Computed values

rutile TiO2, vacancy-mediated Ta diffusion on the Ti sublattice, triply negative by RPA+ on r2SCAN's orbitals (remark: this method missed its lab check) => barrier height for migration in the [0 0 1] direction 2.18 eV
Mg2NiIr5B2 (P4/mbm), B migration by the vacancy mechanism, path: the easiest by r2SCAN on a learned potential's paths => barrier height for migration 2.43 eV
zinc-blende BN, vacancy-mediated C diffusion on the N sublattice, net charge 0 by HSE06 (remark: this method missed its lab check) => migration energy for three-dimensional diffusion 7.29 eV
EuCo2Al9 (P6/mmm), Eu migration by the vacancy mechanism, path: the easiest by r2SCAN on a learned potential's paths => barrier height for migration 1.88 eV
Si (Fd-3m), As migration by the vacancy mechanism, diamond-cubic, on Si's site, paired with a vacancy of Si, charge 0, unpaired electrons: 1 by HSE06 => migration barrier in all three dimensions 1.30 eV, highest TS energy among impurity hops 1.30 eV
orthorhombic Si2N2O, interstitial Ti (Ti_i) diffusion, doubly positive, unpaired electrons: 2 by RPA+ on HSE06's orbitals (remark: this method missed its lab check) => barrier height for migration in the [0 0 1] direction 0.95 eV
GaSb, Hf migration by the interstitial mechanism, zinc-blende, charge +1, unpaired electrons: 3 by RPA+ on HSE06's orbitals (remark: If the spin changes on the way, to 1 unpaired electrons, the barrier in r2SCAN could be as low as 1.19 eV) => migration energy for three-dimensional diffusion 1.61 eV
rhombohedral YOF, Y vacancy migration, triply negative by HSE06 (remark: not checked against measurements) => E_m (second-shortest jump, 3.80 Å) 3.23 eV
AlN, vacancy-mediated S diffusion on the N sublattice, doubly positive by HSE06 (remark: The guest and the vacancy have formal charges of one sign, so they may repel, and be kept together only by the definition; this method missed its lab check) => migration barrier in the (0 0 1) plane 4.84 eV
SrTiO3 (I4/mcm), Zn migration by the interstitial mechanism, tetragonal, charge +2 by HSE06 => migration barrier in all three dimensions 0.80 eV
corundum Al2O3, interstitial H (H_i) diffusion, singly positive by RPA+ on HSE06's orbitals (remark: this method missed its lab check) => migration energy for three-dimensional diffusion 0.90 eV
4H-SiC, interstitial Mo (Mo_i) diffusion, singly positive, unpaired electrons: 1 by r2SCAN (remark: this method missed its lab check) => migration barrier in the (0 0 1) plane 3.32 eV